Formula & Symmetry & Functional & Reflectance (450 nm) [%] & Reflectance (550 nm) [%] & Reflectance (633 nm) [%] & Reflectance (650 nm) [%] \\
\hline
LaNi₂Ga₂ & #70 & r²SCAN & 46 & 48 & 52 & 53 \\
La₂RhPd₃Sb₄ & #115 & r²SCAN & 42 & 48 & 50 & 49 \\
Mg₁₂ZnIn₃ & #123 & r²SCAN & 84 & 81 & 86 & 86 \\
Sc3Au2Zn & P-3m1 & r²SCAN & 35 & 37 & 43 & 44 \\
Pt₅CdAs & #123 & r²SCAN & 61 & 66 & 66 & 66 \\
Mg₄Au₂Sn & #166 & r²SCAN & 76 & 76 & 69 & 69 \\
Mg₇Sn & #139 & r²SCAN & 82 & 82 & 83 & 83 \\
CaCu8Sn3 & P3m1 & r²SCAN & 66 & 69 & 73 & 73 \\
GdZrSb & I4/mmm & r2SCAN+rVV10 & 41 & 41 & 44 & 44 \\
Ti4Al2CN & P-3m1 & r²SCAN & 48 & 47 & 44 & 44 \\
B27-titanium monoboride & - & r²SCAN & 46 & 46 & 47 & 47 \\
MgGa₂Ge₂ & #164 & r²SCAN & 64 & 59 & 53 & 52 \\
Ba2Pd6AuP & C2/m & r²SCAN & 48 & 49 & 51 & 51 \\
PdAg2Zn6 & P-62m & r²SCAN & 61 & 63 & 75 & 77 \\
La₂PtAuAl₆ & #99 & r²SCAN & 52 & 55 & 59 & 59 \\
Y₂W₂C₃ & #12 & r²SCAN & 35 & 43 & 50 & 51 \\
Nd₂MgCu₂ & #127 & r²SCAN & 49 & 54 & 58 & 58 \\
Pt₉InSn₂ & #123 & r²SCAN & 59 & 66 & 64 & 64 \\
Ru₂CrAl & #123 & r²SCAN & 57 & 63 & 64 & 63 \\
Zr6GeAs3P2 & C2/m & r²SCAN & 47 & 44 & 45 & 46 \\
Mg₅Rh₆Ge & #71 & r²SCAN & 50 & 51 & 57 & 56 \\
Sr3Mg4Ga4 & Immm & r²SCAN & 63 & 63 & 55 & 54 \\
Mg₅Pt₄Sn & #123 & r²SCAN & 65 & 72 & 73 & 73 \\
Ca₃PtZn₈ & #166 & r²SCAN & 66 & 72 & 66 & 65 \\